Calculations on Ru substituting for Rh in RhAsS (space group Pca21) (1 in 8) with r2SCAN+rVV10 (remark: doubtful: it includes the strain energy of another functional's geometry) yield a substitution energy of 1.22 eV. With SevenNet-0 (machine-learned potential), we obtain for orthorhombic AlCu2BS4 (space group Fmm2, no. 42) a volume of 16.3 Å³/atom. With DFT-HSE06, we obtain for V6CuAu (space group Pm-3) (remark: doubtful) a net magnetic moment of 0.63 μB/atom. Calculations on electrons in tetragonal SnGa2CdAs4 (space group I-42m, no. 121) with r2SCAN with spin–orbit coupling (remark: The undoped crystal's own electrons and holes change the coefficient by 10 μV/K or more up to 10¹⁸ per cm³ at 600 K and up to 10¹⁸ at 900 K, and the second set's often at heavier doping and lower temperature too. Those values hang on the gap, and on giving electrons and holes the same relaxation time. r2SCAN usually makes a gap too narrow. HSE06 gives these bands a gap of 0.57 eV) yield a Seebeck coefficient at 600 K (doping 1e+18 per cm³) of -151 μV/K and a Seebeck coefficient at 600 K (doping 1e+19 per cm³) of -71 μV/K. With SevenNet-l3i5+D3(BJ) (machine-learned potential), we obtain for rhombohedral TaCuO3 (space group R-3c, no. 167) a volume of 11.1 Å³/atom. Calculations on orthorhombic FeLaSi2 (space group Cmcm, no. 63) with DFT-r2SCAN (remark: With all its spins parallel, the crystal lies 22 meV per spin above this order in r2SCAN, which is far less than in the model. So its spins don't follow the model, and none of these values can be relied on) yield a Curie Weiss temperature of -669 K. With DFT (LDA), we obtain for trigonal InLiTe2 (space group P-3m1, no. 164) (ε = +1.5% along [11-20], all other strain components zero) (remark: without LO-TO splitting) a highest zone-center phonon frequency of 254 cm-1. Calculations on orthorhombic IrUCsO6 (space group Imma, no. 74) with DFT-r2SCAN yield a formation energy of -2.16 eV/atom. Calculations on Mn on Ti's site in Ti3O3N2 (space group Cm) (site 2a at 0.73 0 0.89, in equilibrium with the phases into which the crystal would decompose) with r2SCAN with HSE06 band edges (remark: further charges may be stable) yield a formation energy with Fermi level at valence band top (charge -1) of 3.08 eV. Calculations on tetragonal Pd9TiLa2 (space group P4/mmm, no. 123) with DFT-r2SCAN yield a mean Bader charge (La) of 1.45 e, a mean Bader charge (Ti) of 1.58 e and a mean Bader charge (Pd) of -0.50 e. With DFT-PBEsol, we obtain for trigonal Na2SO3 (space group P-3, no. 147) a formation energy of -1.73 eV/atom. As measured, it has a formation enthalpy of -261.2 kcal/mol (291 K). Calculations on tetragonal Ba2SH2 (space group I4/mmm, no. 139) with DFT-PBEsol yield a bulk modulus of 41 GPa. Calculations on hexagonal LaBr3 with r2SCAN+rVV10 yield an elastic constant (C11) of 45.6 GPa, an elastic constant (C12) of 18.0 GPa, an elastic constant (C13) of 31.3 GPa, an elastic constant (C33) of 61.5 GPa and an elastic constant (C44) of 26.4 GPa. With SevenNet-0 (machine-learned potential), we obtain for tetragonal ordered Hf0.5Zr1.5Pd (space group P4mm, no. 99) a bulk modulus of 128 GPa. Calculations on orthorhombic Ni3Ge (space group Pmmn, no. 59) with DFT-r2SCAN yield a volume of 11.0 Å³/atom. Calculations on holes in hexagonal CuLaO2 (space group P63/mmc, no. 194) with r2SCAN with spin–orbit coupling yield a highest power factor over relaxation time (300 K) of 36 ×10¹⁰ W/(m K² s), a highest power factor over relaxation time (600 K) of 45 ×10¹⁰ W/(m K² s) and a highest power factor over relaxation time (900 K) of 44 ×10¹⁰ W/(m K² s).